Formula & Symmetry & Case & Functional & Bulk modulus [GPa] \\
\hline
KIrZnH6 & No. 149 & - & r2SCAN & 41 \\
IrAgZn4Si2 & No. 187 & - & PET-OMAD-S (machine-learned potential) & 123 \\
Rb2Zn3O4 & No. 15 & - & r2SCAN & 64 \\
VOTe & No. 59 & - & r²SCAN+rVV10 & 54 \\
NdAsSe & Pnma & - & r²SCAN+rVV10 & 79 \\
CoAg2Cu & P4/mmm & on the lattice of CoPt2Cu & SevenNet-0 (machine-learned potential) & 134 \\
ordered Hg0.25Zn0.75S0.75Te0.25 & No. 160 & - & PET-MAD-S 1.6+D3(BJ) (machine-learned potential) & 63 \\
LaGe5 & Immm & - & r2SCAN & 74 \\
Hf2NiPd & C2/m & - & r2SCAN & 160 \\
CoSc7Cl12 & No. 148 & - & r2SCAN & 29 \\
NiZn4 & No. 87 & - & r2SCAN & 124 \\
Pt8Sb & No. 139 & - & r2SCAN & 244 \\
Sc2ZrSnB & P4/mmm & - & r2SCAN & 100 \\
InRhTeO6 & No. 163 & - & r2SCAN & 176 \\
Cs8K8Pb15PdCl48 & No. 1 & - & r²SCAN+rVV10 & 24 \\
Cu5Zn2Si & No. 139 & - & r2SCAN & 147 \\